Simulation summary

AlCuEr2 [P4/mmm, tetragonal]; r2SCAN; formation enthalpy: -0.4 eV/atom